Simulation summary

VZrHfS$_{6}$ (space group Cm, no. 8), antiferromagnetic order between adjacent (001) planes by DFT-LDA (remark: doubtful: it includes the strain energy of another functional's geometry) -> energy relative to the solution obtained from ferromagnetic initial spins 12.00 meV per V atom